{"compound": "L12 AuCu3", "method": "LDA", "volume of the unit cell (4 atoms) [Å³]": 49.59}
{"compound": "K2NbO3(OH)", "space_group": "Cm", "method": "PBEsol", "volume of the unit cell (Z = 2) [Å³]": 211.2, "volume per atom [Å³]": 13.20}
{"compound": "Ge3Te4", "space_group": "R-3m", "method": "optB88-vdW", "volume of the unit cell (hexagonal axes) [Å³]": 594.7, "number of formula units Z": 3, "volume per atom [Å³]": 28.32}
{"compound": "Ba3H2Si2O6", "space_group": "Pmn2_1", "method": "r²SCAN+rVV10", "volume of the unit cell (26 atoms) [Å³]": 446.7}
{"compound": "ZnTiF6", "space_group": "R-3", "method": "optB88-vdW", "volume of the unit cell (hexagonal axes, Z = 3) [Å³]": 300.2, "volume per atom [Å³]": 12.51}
{"compound": "Sc2MgB2O2", "space_group": "R-3m", "method": "r²SCAN", "volume of the unit cell (hexagonal axes) [Å³]": 214.2, "number of formula units Z": 3}
{"compound": "Hg2Cd", "space_group": "I4/mmm", "method": "r²SCAN+rVV10", "volume of the unit cell (6 atoms) [Å³]": 137.0}
{"compound": "AlGaSb2", "space_group": "P-4m2", "method": "PBEsol", "volume of the unit cell (4 atoms) [Å³]": 115.8, "volume per atom [Å³]": 28.96}
{"compound": "NbMnFe4", "space_group": "P-6m2", "method": "MACE-MPA-0 (machine-learned potential)", "volume of the unit cell (12 atoms) [Å³]": 151.7}
{"compound": "Li2PbGeSe4", "space_group": "I-42m", "method": "r²SCAN", "volume of the unit cell [Å³]": 383.6, "number of atoms in the cell": 16}
{"compound": "Ga2AlN3", "space_group": "Imm2", "method": "r²SCAN", "volume of the unit cell [Å³]": 132.6, "number of atoms in the cell": 12, "volume per atom [Å³]": 11.05}
{"compound": "SnF2", "space_group": "Pbcn", "method": "r²SCAN+rVV10", "volume of the unit cell (Z = 4) [Å³]": 197.2}
{"compound": "HfO2", "space_group": "Pca21", "method": "MACE-MPA-0 (machine-learned potential)", "volume of the unit cell [Å³]": 134.9, "number of formula units Z": 4, "volume per atom [Å³]": 11.25}
{"compound": "In2O3", "space_group": "P-3m1", "method": "PBE", "volume of the unit cell [Å³]": 64.98, "number of formula units Z": 1, "volume per atom [Å³]": 13.00}
{"compound": "LiMgGa2AlTe4", "space_group": "P2_1/c", "method": "r²SCAN+rVV10", "volume of the unit cell (Z = 4) [Å³]": 1073}
{"compound": "Ca3ZnO4", "space_group": "Cmmm", "method": "r²SCAN", "volume of the unit cell [Å³]": 203.3, "number of atoms in the cell": 16}
{"compound": "LaPd2Sb", "space_group": "Fm-3m", "method": "MACE-MPA-0 (machine-learned potential)", "volume of the unit cell (Z = 4) [Å³]": 347.6}
{"compound": "V2Mn5Co2Ga3", "space_group": "I-4m2", "method": "r²SCAN", "volume of the unit cell (24 atoms) [Å³]": 309.1, "volume per atom [Å³]": 12.88}
{"compound": "SrPbBr4", "space_group": "I4_1/amd", "method": "r²SCAN+rVV10", "volume of the unit cell [Å³]": 787.9, "number of atoms in the cell": 24}
{"compound": "SrLa2S2F4", "space_group": "I4/mmm", "method": "r²SCAN+D3(BJ)", "volume of the unit cell (18 atoms) [Å³]": 322.1}
{"compound": "Zn2Cd2S2SeTe", "space_group": "Amm2", "method": "r²SCAN", "volume of the unit cell (16 atoms) [Å³]": 406.1}
{"compound": "B1 GaAs", "method": "PBEsol", "volume of the unit cell (Z = 4) [Å³]": 149.2}
{"compound": "YNaO2", "space_group": "P6_3/mmc", "method": "LDA", "volume of the unit cell [Å³]": 130.7, "number of atoms in the cell": 8}
{"compound": "Li2MoBr6", "space_group": "R-3", "method": "r²SCAN+U+rVV10", "volume of the unit cell (hexagonal axes) [Å³]": 687.7, "number of atoms in the cell": 27, "volume per atom [Å³]": 25.47}
{"compound": "BiRhS", "space_group": "P2_13", "method": "r²SCAN", "volume of the unit cell [Å³]": 236.6, "number of atoms in the cell": 12, "volume per atom [Å³]": 19.72}
{"compound": "RbSe", "space_group": "P-6m2", "method": "r²SCAN", "volume of the unit cell [Å³]": 156.9, "number of atoms in the cell": 4}
{"compound": "LiTi4MoAl4", "space_group": "P4/m", "method": "r²SCAN", "volume of the unit cell [Å³]": 158.7, "number of atoms in the cell": 10}
{"compound": "CaPd2Si2", "space_group": "I4/mmm", "method": "AM05", "volume of the unit cell [Å³]": 170.0, "number of atoms in the cell": 10}
{"compound": "Hf3ScP4", "space_group": "P3m1", "method": "r²SCAN+rVV10", "volume of the unit cell (8 atoms) [Å³]": 144.5}
{"compound": "sulvanite Cu3NbS4", "space_group": "P-43m", "method": "vdW-DF2", "volume of the unit cell (8 atoms) [Å³]": 184.8}
{"compound": "TiCuNiGa", "space_group": "F-43m", "method": "PET-OMat-S (machine-learned potential)", "volume of the unit cell (16 atoms) [Å³]": 209.7}
{"compound": "GaAlSe3", "space_group": "C2/m", "method": "PET-MAD-S 1.6 (machine-learned potential)", "volume of the unit cell [Å³]": 449.0, "number of formula units Z": 4}